Simulation summary

orthorhombic Co₂AlO₄ (cobalt aluminum oxide) (space group Imma) was studied in r2SCAN+U, where its E_form equals -2.07 eV atom⁻¹.